Computed values

r2SCAN shifted to the HSE06 gap run on In2CrZr2S6 (C2/m) finished: calculated excess of the optical onset over the energy gap = 0.19 eV, direct optical absorption onset E_onset at 10 μm⁻¹ = 1.13 eV, 589 nm absorption coefficient due to k-conserving transitions = 6.4 per μm, theoretical maximum power conversion efficiency of a 0.5 μm thick solar cell from direct absorption = 23.5 %